Computed values

Measurements on unstrained CdS (P63mc) find a thermal conductivity of 20 W/(m K) (along c, 300 K). Measurements on unstrained CdS (greenockite, P63mc) find a thermal conductivity of 14 W/(m K) (in the basal plane). Measurements on unstrained CdS (hexagonal, P63mc) find a thermal conductivity of 15.9 W/(m K) (single crystal, 298 K). At the PET-OMat-S (machine-learned potential) level, wurtzite CdS (P63mc, No. 186) ((0001) biaxial strain, ε = +0.5%) shows an average lattice thermal conductivity at 300 K of 15.09 W m⁻¹ K⁻¹, a κ_L (⊥ c, 300 K) of 14.73 W m⁻¹ K⁻¹, a lattice thermal conductivity parallel to c (300 K) of 15.80 W m⁻¹ K⁻¹ and an orientation-averaged phonon thermal conductivity at 300 K for isotopically pure material of 15.78 W m⁻¹ K⁻¹. According to PET-OMAD-S (machine-learned potential), famatinite-type AlGa3As4 has an average lattice thermal conductivity at 300 K of 25.15 W m⁻¹ K⁻¹, a κ_L (⊥ c, 300 K) of 25.69 W m⁻¹ K⁻¹, a lattice thermal conductivity parallel to c (300 K) of 24.07 W m⁻¹ K⁻¹ and an orientation-averaged phonon thermal conductivity at 300 K for isotopically pure material of 25.46 W m⁻¹ K⁻¹.